{"compound": "K2Li3AgV2O8", "space_group": "P-4", "method": "r2SCAN meta-GGA", "E_mix (ref. KAg2VO4 and KLi2VO4, both I-42m) [meV/atom]": -2.658}